## Rb₂PdPt in P2₁/m
DFT-r2SCAN results
total spin moment: 0.00 μB per formula unit